DFT results

Pr2NiO4 (space group P42/ncm), at 300 K; r²SCAN+U; frequency ω at which the normalized cumulative κL reaches 50% 60 cm^-1; frequency ω at which the normalized cumulative κL reaches 90% 260 cm^-1
CsSn₃BiSb₂ (space group #62), temperature: 900, bands: hse06, carriers: electrons, doping: 19; perturbation theory (r²SCAN); ε_inf specified in the AMSET settings 13.1
Sr₂EuTl₃ (space group #123); r2SCAN; orbital-resolved DOS at EF for Sr 4d (eV⁻¹ per Sr atom) 0.34; orbital-resolved DOS at EF for Eu 5d (eV⁻¹ per Eu atom) 0.46; orbital-resolved DOS at EF for Eu 4f (eV⁻¹ per Eu atom) 0.45; orbital-resolved DOS at EF for Tl 6s (eV⁻¹ per Tl atom) 0.044; orbital-resolved DOS at EF for Tl 6p (eV⁻¹ per Tl atom) 0.55
Sn₃SeS₂(013) surface (space group #62); r²SCAN+rVV10; γ_surf 0.39 J m⁻²
Tl2HgSnSe4 (space group I-42m); r²SCAN+rVV10; Sn 5s-band center vs. VBM (occupied states) -8.30 eV; electron occupation of the 5p subshell per tin atom 2.1; electron occupation of the 4p subshell per selenium atom 4.6; Se 4p-band center vs. VBM (occupied states) -2.47 eV
CsCl-type silver(I) fluoride; r²SCAN+SOC (remark: The undoped crystal's own electrons and holes change the coefficient by 10 μV/K or more up to 10²¹ per cm³ at 300 K, up to 10²¹ at 600 K and up to 10²¹ at 900 K, and the second set's often at heavier doping and lower temperature too. Those values, of which some even have their sign reversed, hang on the overlap, and on giving electrons and holes the same relaxation time. r2SCAN can close a real gap. HSE06 gives these bands a gap of 1.18 eV); electrical conductivity per relaxation time σ/τ of the undoped material at 300 K 4.7 ×10¹⁸ per Ω m s; electrical conductivity per relaxation time σ/τ of the undoped material at 600 K 9.1 ×10¹⁸ per Ω m s; electrical conductivity per relaxation time σ/τ of the undoped material at 900 K 15 ×10¹⁸ per Ω m s
C₁₃H₁₅Cl₂NO₃Ru (space group #2); HSE06; calculated VBM–CBM gap 3.92 eV
L12 scandium trialuminide; r2SCAN; temperature coefficient of resistivity at 300 K 0.41 % per K; ρ(77 K) 0.45 μΩ cm; resistivity of a 8 nm nanowire along the most favorable of the three axes at 300 K 26 μΩ cm; current-weighted carrier mean free path ℓ (300 K) 23 nm; Drude lifetime τD at T = 300 K 22 fs; electron thermal conductivity ke at 300 K (WF law) 120 W/(m K)
Hg₃TeS₂ (space group #9); r²SCAN+rVV10; density 7.75 g cm⁻³; energy above the lowest-energy combination of other phases 43 meV atom⁻¹; atomization energy per atom 1.99 eV atom⁻¹
BaCaIn₂Sn₂ (space group #164); r2SCAN; electron occupation of the 5s subshell per tin atom 1.4; Sn 5s-band center vs. EF (occupied states) -7.56 eV; electron occupation of the 5p subshell per tin atom 3.2; Sn 5p-band center vs. EF (occupied states) -2.40 eV
Ba₃CoScO₆ (space group #167), at T = 600 K; r²SCAN+U; median vg (heat carriers, highest-κ direction) 2.8 km s⁻¹; median τph (heat carriers, highest-κ direction) 1.1 ps
YBSe₃ (space group #14); r2SCAN; ΔHf -1.12 eV atom⁻¹